Calculated properties

## CS2 in Pa-3
LDA results
computed smallest direct gap: 2.858 eV

## Br₆Cs₂Ge(110) surface in Fm3̄m, thickness t = 3.8 Å
PBEsol results
computed electronic band gap: 1.5 eV

## Au₂LaZn₄ in P4₂/mnm
r²SCAN results
shortest Au–Zn distance: 2.59 Å
shortest La–Au distance: 3.16 Å

## CaF₈Y₂ in Cm
r²SCAN results
band gap pressure coefficient: 34.6 meV/GPa
computed derivative of the band gap with respect to ln V: -2.68 eV
computed derivative of the smallest direct gap with respect to ln V: -1.56 eV
bulk modulus under hydrostatic loading: 77.5 GPa

## CdHg₂Te₅Zn₂ in I4̄m2
PBEsol results
elastic constant C33: 59.43 GPa
elastic constant C44: 23.29 GPa
isotropic Poisson ratio (VRH): 0.331
polycrystalline longitudinal elastic wave velocity vl: 3.172 km/s
polycrystalline shear wave velocity: 1.595 km/s
Debye temperature derived from elastic moduli: 168.3 K

## Ca₄MgS₅ in Immm
r²SCAN results
modulus of rigidity: 44 GPa
elastic modulus: 107 GPa

## Ca₄IrMg in F4̄3m
r²SCAN results
density: 3.46 g cm⁻³
decomposition energy ΔEd (compound minus competing phases): 18 meV per atom
cohesive energy Ec: 3.10 eV per atom
D(EF): 0.63 per eV per atom

## Fe₂Ir₃Zn in P4/mmm
r²SCAN results
Im ε_inter at ħω = 0.5 eV: 20
Im ε_inter at ħω = 0.75 eV: 17
Im ε_inter at ħω = 1 eV: 17
Im ε_inter at ħω = 1.25 eV: 19
Im ε_inter at ħω = 1.5 eV: 24
Im ε_inter at ħω = 2 eV: 29

## Ba₂O₆PmU in Fm3̄m
HSE06 results
remark: 4f levels left out
computed direct gap Eg^dir: 3.98 eV

## Zn2P2S6 in C2/m, electrons
HSE06 with spin–orbit coupling results
S (600 K, doping 1e+18 cm⁻³): -467 uV/K
S (600 K, doping 1e+19 cm⁻³): -276 uV/K
S (600 K, doping 1e+20 cm⁻³): -143 uV/K
S (600 K, doping 1e+21 cm⁻³): -117 uV/K

## Tl2CuPa2S6 in C2/m
r2SCAN+rVV10 results
electron effective mass along b: 3.7 m_0
electron effective mass along a direction 5° from [100]: 5.0 m_0
electron effective mass at 5° from the normal to the ab plane: 8.6 m_0

## Al₅P₃Se₃ in Cm
HSE06 results
computed electronic band gap: 2.1 eV

## Cu₂F₂O in Fddd
r²SCAN results
B/G ratio: 2.63
speed of sound (longitudinal): 3.76 km/s
shear-wave speed cs: 1.89 km/s
mean sound velocity vm: 2.12 km/s
θD: 258 K
minimal lattice thermal conductivity (k_min): 0.70 W/(m·K)

## In₇Zn in Fm3̄m
r²SCAN results
average partial charge on zinc by Bader partitioning: -0.09 e
average partial charge on indium by Bader partitioning: 0.01 e

## low-temperature H₄Mg₂Ni, holes
HSE06 with spin–orbit coupling results
S (600 K, doping 1e+18 cm⁻³): 755 uV/K
S (600 K, doping 1e+19 cm⁻³): 557 uV/K
S (600 K, doping 1e+20 cm⁻³): 360 uV/K
S (600 K, doping 1e+21 cm⁻³): 175 uV/K

## clinopyroxene CaMnO₆Si₂(111̄) surface, terminated by CaO over Si
r2SCAN+U results
computed surface band gap: 3.17 eV

## As₂Si in C2/m
r2SCAN+rVV10 results
exfoliation energy: 18.4 meV/Å²
E_exf: 77 meV per atom
monolayer ionization energy: 5.48 eV
electron affinity of an isolated layer: 4.14 eV

## GeLi₂O₃ in Cmc2₁
HSEsol results
ΔHf: -2.1 eV per atom

## AgBaSn₃ in I4mm
HSE06 results
lowest optical phonon frequency at Γ (imaginary shown as negative): 53.69 1/cm

## CsI₃Mn in P6₃/mmc
r2SCAN+U+rVV10 results
m*_DOS (electrons): 1.2 m_0
effective DOS Nc (T = 300 K): 3.4e+19 per cm³
CB1–CB2 separation within the CBM spin channel: 0.01 eV
mh*: 1.9 m_0
m*_DOS,h: 4.4 m_0
valence band effective density of states Nv at 300 K: 2.3e+20 per cm³

## Al₃MgSr in I4̄m2
vdW-DF3-opt1 results
volume: 23 Å³/atom

## TaW3Si8 in Pmmm
LDA results
DOS within ~0.4 eV of EF: 0.214 states/eV per atom

## O₅OsPRu in C2/c
N12 results
remark: doubtful: it includes the strain energy of another functional's geometry
ΔHf: -1.1 eV per atom

## N-wollastonite (NO₂SiY) in C2/c, substitutional carbon impurity at the oxygen site (C_O), 8f site at (0.16, 0.48, 0.7)
r2SCAN with HSE06 band edges results
remark: By its imaginary polar vibration the perfect crystal would distort at 0 K, and these numbers are for the undistorted form
number of unpaired spins in charge state +4: 0.00
number of unpaired spins in charge state +3: 1
number of unpaired spins in charge state +2: 2
number of unpaired spins in charge state +1: 1
number of unpaired spins in charge state 0: 0.00
number of unpaired spins in charge state -1: 1